| compound | space group | case | theory | result |
|---|---|---|---|---|
| Ba2Mg7F18 | P-1 | - | r²SCAN | strongest infrared line 431 cm-1; strongest infrared line's intensity 565 km/mol; total infrared intensity 6914 km/mol; highest polar longitudinal frequency 618 cm-1 |
| Sc₂Mg₂Rh | I4/mmm | - | r²SCAN | mean Bader charge (Sc) 1.34 e; mean Bader charge (Mg) -0.23 e; mean Bader charge (Rh) -2.22 e |
| SrBi₂InO₆ | R3 | - | r²SCAN | resistivity times mean free path along worst axis 135 ×10⁻¹⁶ Ω m²; spin polarisation of current -22 % |
| Ga₂Al₂As₂O₉ | Pbam | electrons in the conduction band | HSE06 with spin–orbit coupling | Seebeck coefficient at 300 K (doping 1e+18 per cm³) -468 μV/K; Seebeck coefficient at 300 K (doping 1e+19 per cm³) -273 μV/K; Seebeck coefficient at 300 K (doping 1e+20 per cm³) -106 μV/K; Seebeck coefficient at 300 K (doping 1e+21 per cm³) -23 μV/K |
| Mg₂Cd₂STe₃ | Cm | biaxial ε_∥ = -2.4%, (001) plane | r²SCAN | energy relative to the unstrained cell 6.275 meV/atom; mean in-plane stress, positive in tension -1.335 GPa |
| Pd6In2Sb | P-62m | - | r²SCAN | nearest neighbours (Pd–Sb) 2.65 Å; nearest neighbours (Pd–In) 2.67 Å |
| TlHgNpBr₆ | P312 | - | r²SCAN+rVV10 | energy above hull 132 meV/atom; cohesive energy 3.02 eV/atom; density 6.05 g/cm³; formation energy with spin-orbit coupling -1.096 eV/atom |
| LaGdSi₂I₂ | P3m1 | - | r²SCAN+rVV10 | states at Fermi level with spin-orbit coupling 0.30 per eV per atom |